r²SCAN gives orthorhombic Li3GaGeO5 (Pna21) a density of states effective mass for electrons of 0.49 mₑ, a conduction band effective density of states Nc at room temperature of 8.5e+18 cm⁻³, a ΔE to next CB of 0.38 eV, an effective mass of holes of 15 mₑ, a valence-band density-of-states effective mass of 24 mₑ and a valence-band effective DOS at room temperature of 3e+21 cm⁻³.